DFT results

tetragonal MgOs₂O₆ [P4₂/mnm], transition: Néel
functional: HSE06 fit to orders
Néel temperature in the mean-field approximation from a fit to HSE06 energies of magnetic configurations: 1328 K
Curie-Weiss temperature from HSE06 energy mapping: -1716 K
magnon band width W_mag (HSE06 fit to spin configurations): 226 meV
HSE06 magnon velocity v_m by the energy-mapping method: 75.2 km s⁻¹